| formula | symmetry | functional | result |
|---|---|---|---|
| Al3HfSi | Pmmm, #47 | r2SCAN | volume of the unit cell (Z = 4) 336.2 Å³ |
| In6LaSn6Te18Tl3 | R32, #155 | r²SCAN+rVV10 | volume of the unit cell (hexagonal axes, Z = 3) 3716 Å³ |
| C6HfZr5 | C2/m, #12 | r2SCAN | volume of the unit cell 311.5 Å³; number of atoms in the cell 24 |
| Ba2CaUO6 | P21/c | r2SCAN | volume of the unit cell (20 atoms) 327.6 Å³ |
| BrF6K | R-3m, #166 | LDA | volume of the unit cell (hexagonal axes, 24 atoms) 348.8 Å³ |
| IrPt | P4/mmm, #123 | r2SCAN | volume of the unit cell (Z = 1) 29.47 Å³ |
| MnRhRuSi | F-43m, #216 | PET-OMat-S (machine-learned potential) | volume of the unit cell 210.2 Å³; number of formula units Z 4; volume per atom 13.14 Å³ |
| InLi3Mn4Sn4 | I4mm, #107 | PBEsol | volume of the unit cell (Z = 2) 437.8 Å³; volume per atom 18.24 Å³ |
| Al2CuV | P4/mmm, #123 | PET-MAD-S 1.6 (machine-learned potential) | volume of the unit cell 53.39 Å³; number of formula units Z 1; volume per atom 13.35 Å³ |
| O3PbZr | Pnma, #62 | PBEsol | volume of the unit cell (Z = 4) 278.2 Å³ |
| CdMgO3Zn | Cm, #8 | r2SCAN | volume of the unit cell 316.2 Å³; number of formula units Z 4; volume per atom 13.18 Å³ |
| GaInSe2 | P3m1, #156 | PBE+D3(BJ) | volume of the unit cell 213.5 Å³; number of formula units Z 2 |
| As2Ni4Zr | P4_2/mnm, #136 | r2SCAN | volume of the unit cell (14 atoms) 184.1 Å³ |
| InMg2 | P-62m, #189 | r2SCAN | volume of the unit cell (9 atoms) 203.7 Å³ |
| 4H-SZn | - | Stillinger-Weber (force field) | volume of the unit cell 157.9 Å³; number of atoms in the cell 8; volume per atom 19.74 Å³ |
| Cr2SnO8 | C2/m | r²SCAN+U | volume of the unit cell (22 atoms) 314.2 Å³; volume per atom 14.28 Å³ |
| CdPb2S3 | Immm, #71 | r2SCAN | volume of the unit cell 294.3 Å³; number of formula units Z 2 |
| Mn3Si | Fm-3m, #225 | r2SCAN | volume of the unit cell (Z = 4) 179.8 Å³ |
| CaZn2Cu3 | Cmmm | PBEsol | volume of the unit cell (12 atoms) 184.7 Å³ |
| AgAlSiTe3Se | P1 | HSE06 | volume of the unit cell (Z = 1) 206.9 Å³; volume per atom 29.56 Å³ |
| Tl2SnTe | I-42d | HSE06 | volume of the unit cell (Z = 4) 625.5 Å³ |
| AlMgRbSb2 | C2/m, #12 | r²SCAN+rVV10 | volume of the unit cell (20 atoms) 644.2 Å³; volume per atom 32.21 Å³ |
| Fe4Co3 | I4/mmm | MEAM (force field) | volume of the unit cell (14 atoms) 163.3 Å³; volume per atom 11.66 Å³ |
| GaInN4Sc2 | Cm, #8 | r2SCAN | volume of the unit cell 180.9 Å³; number of formula units Z 2 |
| C2Ge2SnTi3 | Pmm2, #25 | PBEsol | volume of the unit cell 143.3 Å³; number of formula units Z 1 |
| CdTe2Zn | Pmn2_1, #31 | SevenNet-0 (machine-learned potential) | volume of the unit cell (8 atoms) 274.2 Å³ |
| Ca2O5Tl2 | Cmcm, #63 | r2SCAN | volume of the unit cell (36 atoms) 504.0 Å³ |
| CaTlO6Cl | P312 | GAM | volume of the unit cell (9 atoms) 118.4 Å³; volume per atom 13.16 Å³ |
| AgF6IrRb2 | Fm-3m, #225 | r2SCAN | volume of the unit cell (40 atoms) 668.8 Å³ |
| CaSbSr | I4/mmm, #139 | optB88-vdW | volume of the unit cell 404.4 Å³; number of atoms in the cell 12; volume per atom 33.70 Å³ |
| K2LaTe4U | P2/m, #10 | r²SCAN+rVV10 | volume of the unit cell 302.2 Å³; number of atoms in the cell 8; volume per atom 37.77 Å³ |
| C3Pr5Si10W10 | Cmmm, #65 | r2SCAN | volume of the unit cell (Z = 2) 961.5 Å³; volume per atom 17.17 Å³ |